DFT results

MgZn2As2O8 [P21/c], Li dopant on a Mg site; DD-RSH-CAM (remark: further charges may be stable); (0/-) thermodynamic transition level above the valence band edge 2.38 eV; (0/-) thermodynamic transition level below the conduction band edge 5.02 eV